Formula & Space group & Functional & Remark & Result \\
\hline
Cs4SnPb3Sb4 & P3m1 & GGA-PBEsol & - & conventional cell volume 492.7 Å³; number of formula units Z 1 \\
B1 CeSb & - & TPSS & doubtful: the cell isn't fully relaxed & unit cell volume (8 atoms) 262.5 Å³ \\
Pb3Ge & C2/m, No. 12 & GGA-PBE & - & volume of the unit cell (Z = 4) 464.8 Å³ \\
AuCu5 & P-62m, No. 189 & BLYP & - & unit-cell volume 81.67 Å³; number of formula units Z 1; volume per atom 13.61 Å³ \\
Ga2SnSi3O11 & P1, No. 1 & rev-vdW-DF2 & - & volume of the conventional unit cell 235.0 Å³; number of formula units Z 1 \\
SrTh2SiBi2 & P-3m1, No. 164 & r²SCAN+rVV10 & - & cell volume V (6 atoms) 198.5 Å³; volume per atom 33.09 Å³ \\
In4NAs3 & P3m1, No. 156 & TM & - & cell volume 197.5 Å³; number of formula units Z 1 \\
SrGa2P2 & P63/mmc, No. 194 & GGA-PBEsol & - & cell volume V (10 atoms) 219.0 Å³; volume per atom 21.90 Å³ \\
MgHf2N & C2/m, No. 12 & PET-OMAD-S (machine-learned potential) & - & cell volume (Z = 2) 133.8 Å³ \\
Ba2PbSnO6 & P4/mmm, No. 123 & GGA-PBEsol & - & volume of the conventional unit cell 148.6 Å³; number of formula units Z 1 \\
GaAl3As4 & P-43m, No. 215 & r²SCAN & - & volume of the conventional unit cell 182.9 Å³; number of formula units Z 1 \\
GaSn & R-3m, No. 166 & GGA-PBE & - & volume of the unit cell (hexagonal axes, Z = 3) 144.8 Å³; volume per atom 24.14 Å³ \\